With r2SCAN, we obtain for orthorhombic Hf1 O8 S2 (Pnma) an elastic constant (C44) of 39.8 GPa, an elastic constant (C55) of 61.1 GPa and an elastic constant (C66) of 38.1 GPa.

With r2SCAN, we obtain for Rb4ClBr3 (Pm-3m) (+1.2% uniaxial strain along [110]) an energy relative to the unstrained cell of 0.249 meV/atom and a uniaxial stress, positive in tension of 0.165 GPa.